Simulation summary

When Ir4Ni2Pd3 intermetallic (#71) is calculated with DFT (r2SCAN), the conventional cell volume is 246.0 Å³ and the number of formula units Z is 2. We ran DFT (PBE) on CsCl-type NiMn and found that its conventional cell volume (2 atoms) is 24.99 Å³. We ran DFT (PBEsol) on AuCu2Ag intermetallic (#119) and found that its conventional cell volume (Z = 2) is 113.5 Å³. When Ba4TlCdSn2 (R-3m) is calculated with DFT (r2SCAN), the conventional cell volume (hexagonal axes) is 916.9 Å³ and the number of atoms in the cell is 24. We ran MACE-MPA-0 (machine-learned potential) on Hf2ZrTiO8 (hafnium zirconium titanium oxide) (#25) and found that its conventional cell volume (12 atoms) is 134.8 Å³. When D019 CrCo3 (P63/mmc) is calculated with DFT (r2SCAN), the conventional cell volume (Z = 2) is 88.72 Å³. We ran DFT (PBEsol) on TaSiC2 (#156) and found that its conventional cell volume is 48.77 Å³, its number of formula units Z is 1 and its volume per atom is 12.19 Å³. When WMoRu2 intermetallic (#139) is calculated with LAK, the conventional cell volume is 121.9 Å³ and the number of formula units Z is 2.